crystal & theory & remark & valence offset (film less substrate) [eV] & conduction offset (film less substrate) [eV] \\
\hline
Ruddlesden-Popper Ca3Ti2O7(100)/tetragonal ZrO2(100) & r2SCAN+rVV10 with HSE06 band edges & - & -0.183 & -1.84 \\
Ruddlesden-Popper Ca3Ti2O7(100)/cubic ZnSe(100) & r2SCAN+rVV10 with HSE06 band edges & - & -1.85 & -0.16 \\
rhombohedral Ba2NF(0001)/cubic CeO2(111) & r2SCAN+rVV10 with HSE06 band edges & - & 2.25 & 0.61 \\
cubic SrTe(100)/tetragonal ZnSiAs2(110) & r2SCAN+rVV10 with HSE06 band edges & - & -0.62 & -0.12 \\
rhombohedral PrAlO3(10-14)/cubic AlP(110) & r2SCAN+rVV10 with HSE06 band edges & 4f levels left out & -3.30 & -0.12 \\
F-43m BP(110) on F-43m ZnS(110) & r2SCAN+rVV10 with HSE06 band edges & - & 1.86 & 0.406 \\
tetragonal Ga2AsP(100) [zincblende (110)]/tetragonal CuGaSe2(110) & r2SCAN+rVV10 with HSE06 band edges & not checked against measurements & 0.16 & 0.55 \\
corundum-type Mg4Nb2O9(0001)/tetragonal ZrO2(001) & r2SCAN+rVV10 with HSE06 band edges & - & 1.39 & 0.95 \\